Calculated properties

Re4Al3 (I4/mmm)
functional: r²SCAN
volume of the conventional unit cell (14 atoms): 197.8 Å³